{"compound": "Hf2CoB2", "space_group": "P4/mbm", "method": "r²SCAN", "abs(m_spin) on Co (SOC) [Bohr magnetons]": 1.50, "total spin magnetic moment with spin-orbit coupling [μB per formula unit]": 1.30}
{"compound": "K3Y(BO3)2", "space_group": "Pnnm", "system": "negative charge carriers (e⁻)", "method": "r2SCAN with spin–orbit coupling", "largest ratio of power factor to scattering time at 300 K [×10¹⁰ W/(m K² s)]": 3.3, "largest ratio of power factor to scattering time at 600 K [×10¹⁰ W/(m K² s)]": 9.0, "largest ratio of power factor to scattering time at 900 K [×10¹⁰ W/(m K² s)]": 16}